Crystal  Space group  Functional  Result
Ta2Pt3Se8  Pbam  r2SCAN  cell volume 606.6 Å³; number of formula units Z 2
cubic CsPbBr3  -  PET-OMAD-S (machine-learned potential)  cell volume 202.6 Å³; number of atoms in the cell 5
MgYCu3Ag  R3m  PBEsol  cell volume (hexagonal axes, 18 atoms) 290.9 Å³; volume per atom 16.16 Å³
TiTaVAl5  P4/mmm  PET-OMAD-S (machine-learned potential)  cell volume (8 atoms) 122.8 Å³; volume per atom 15.35 Å³